{"formula": "rock-salt tantalum carbide", "xc": "r²SCAN", "unit-cell volume [Å³]": 89.17, "number of atoms in the cell": 8}
{"formula": "Al3BP4", "sg": "P-4m2, no. 115", "xc": "MS0", "conventional cell volume (Z = 1) [Å³]": 145.6}